Simulation summary

Cu4SiP8 (I4_1/a, no. 88), (100) surface plane, top layer P, then Cu, from the bulk band edges; HSE06; surface electron affinity 3.4 eV
anti-ReO3 Cu3N, +0.8% (110) biaxial strain; HSE06; calculated smallest direct gap 1.648 eV; vs experiment: Cu3N (Pm-3m): smallest direct gap 2.15 eV (film, deposited in pure N2 at 5.0 Pa, Tauc plot)